{"compound": "orthorhombic indium(III) tungstate", "method": "r2SCAN meta-GGA", "closest W–O contact distance [Å]": 1.77, "closest In–O contact distance [Å]": 2.11}
{"compound": "Ba2La2Mn4O11", "space_group": "Cmmm, no. 65", "method": "r2SCAN+U", "elastic shear modulus [GPa]": 84.1, "modulus of elasticity [GPa]": 212, "ν": 0.26, "ρ_calc [g/cm3]": 6.40, "hydrostatic bulk modulus [GPa]": 145, "universal anisotropy": 0.10}
{"compound": "K2Au2SnS4", "space_group": "P-1, no. 2", "system": "V_Au, Wyckoff site 2i, x = 0.47, y = 0.28, z = 0.18", "method": "HSE06 hybrid DFT", "transition level (1+/1-) above E_v [eV]": 1.00, "transition level (1+/1-) below E_c [eV]": 1.66}
{"compound": "Ta5AlGe2", "space_group": "I4/mcm, no. 140", "method": "r2SCAN meta-GGA", "ρλ along the worst axis [×10⁻¹⁶ Ω m²]": 42.2}
{"compound": "CuAg2Au2Zn", "space_group": "Pmc21, no. 26", "method": "r2SCAN meta-GGA", "Re(ε) at 633 nm": -17, "imaginary permittivity ε″ at 633 nm": 5.3}
{"compound": "Ba2MnNbO6", "space_group": "I4/mmm, no. 139", "method": "r2SCAN+U and HSE06", "vibrational frequency with the highest IR intensity [1/cm]": 231, "intensity of the strongest infrared line [km/mol]": 5597, "total integrated IR intensity [km/mol]": 14578, "highest polar LO phonon frequency [1/cm]": 735}
{"compound": "Rh2IrSn", "space_group": "Pmmn, no. 59", "method": "r2SCAN meta-GGA", "ρ_calc [g/cm3]": 14.08, "signed distance to the hull of all other phases (positive above) [meV atom⁻¹]": 140, "atomisation energy per atom [eV atom⁻¹]": 5.46, "DOS at the Fermi level [per eV per atom]": 0.80}
{"compound": "Ta2TiVC3", "space_group": "Cm, no. 8", "method": "r2SCAN meta-GGA", "reflectance R at λ = 589 nm [%]": 51.18, "589 nm refractive index": 3.672, "imaginary part of the refractive index at 589 nm": 2.873, "193 nm refractive index": 2.091, "imaginary part of the refractive index at 193 nm": 2.200}
{"compound": "Nb3AlB8", "space_group": "P6/mmm, no. 191", "method": "r2SCAN meta-GGA", "hyperbolic bandwidth [eV]": 0.00, "mean imaginary dielectric constant ε₂ due to interband transitions at wavelengths of 800 to 2500 nm": 40}
{"compound": "Li4Ge3SiO10", "space_group": "P1, no. 1", "method": "r2SCAN meta-GGA", "computed E_g (direct) [eV]": 4.60}
{"compound": "CoNb4S8", "space_group": "P63/mmc, no. 194", "method": "r2SCAN meta-GGA", "single-axis rms displacement u_rms (Co, 0 K) [Å]": 0.044, "single-axis rms displacement u_rms (Nb, 0 K) [Å]": 0.034, "single-axis rms displacement u_rms (S, 0 K) [Å]": 0.045}
{"compound": "K2PBr5", "space_group": "C2, no. 5", "method": "DFT (PBEsol)", "formation enthalpy [eV atom⁻¹]": -1.13}